First-principles data

When AlIr4La2Ge3 (#115) is calculated with DFT-r2SCAN (remark: metallic, and in good metals electrons carry most of the heat), the K/G is 3.33, the longitudinal acoustic velocity is 4.39 km/s, the shear wave velocity is 2.03 km/s, the Debye velocity is 2.29 km/s, the Debye characteristic temperature is 257 K and the minimum lattice thermal conductivity κ_min is 0.67 W/(m K). We ran DFT-r2SCAN on Zr8C3Bi2N3 (#164) (remark: metallic, and in good metals electrons carry most of the heat) and found that its K/G is 2.00, its longitudinal acoustic velocity is 5.87 km/s, its shear wave velocity is 3.22 km/s, its Debye velocity is 3.59 km/s, its Debye characteristic temperature is 429 K and its minimum lattice thermal conductivity κ_min is 1.1 W/(m K). We ran DFT-r2SCAN on La2MnRh2 (Immm) (remark: metallic, and in good metals electrons carry most of the heat) and found that its K/G is 5.16, its longitudinal acoustic velocity is 3.60 km/s, its shear wave velocity is 1.41 km/s, its Debye velocity is 1.60 km/s, its Debye characteristic temperature is 170 K and its minimum lattice thermal conductivity κ_min is 0.45 W/(m K). When CuRh2MgSc4 (#166) is calculated with DFT-r2SCAN (remark: metallic, and in good metals electrons carry most of the heat), the K/G is 3.66, the longitudinal acoustic velocity is 5.08 km/s, the shear wave velocity is 2.27 km/s, the Debye velocity is 2.57 km/s, the Debye characteristic temperature is 292 K and the minimum lattice thermal conductivity κ_min is 0.78 W/(m K).